Computed values

At the hybrid DFT (HSE06) level, Li₃PO₂F₄ in No. 40 shows a ΔHf of -2.75 eV per atom.
According to DFT (r2SCAN), Li2Cr2Si2O11 in R3 has a ΔHf of -2.33 eV per atom.
At the DFT (PBE) level, Sc₄Rh₇Ge₆ in No. 229 shows a ΔHf of -0.92 eV per atom.
According to PBE+U, BiCr3F12 in Im-3m has a ΔHf of -2.91 eV per atom.
According to DFT (PBE), Be5Al in F-43m has a ΔHf of 0.10 eV per atom.
According to r²SCAN+rVV10, MnNi₆GeTe in No. 63 has a ΔHf of -0.23 eV per atom.
According to DFT (r2SCAN), TiWC in No. 156 has a ΔHf of -0.56 eV per atom.
According to DFT (r2SCAN), RuZnSn₄ in No. 140 has a ΔHf of -0.08 eV per atom.
According to r²SCAN+rVV10, HfSnTe₄ in No. 82 (remark: doubtful: it includes the strain energy of another functional's geometry) has a ΔHf of -0.33 eV per atom.
According to DFT (r2SCAN), L21 Ru₂TiAl has a ΔHf of -0.83 eV per atom.
According to DFT (r2SCAN), YbAcBe₂Si₂ in No. 194 has a ΔHf of -0.49 eV per atom.
At the DFT (r2SCAN) level, RbTlF3 in Fm-3m shows a ΔHf of -2.38 eV per atom.
At the DFT (LDA) level, YNiBC in No. 129 shows a ΔHf of -0.58 eV per atom.
According to DFT (r2SCAN), K₂Pd₅Se₆ in No. 164 has a ΔHf of -0.59 eV per atom.
At the MACE-MPA-0 (machine-learned potential) level, Pt2In3 in P-3m1 shows a ΔHf of -0.49 eV per atom.
At the DFT (r2SCAN) level, PaCu in Pm-3m shows a ΔHf of 0.26 eV per atom.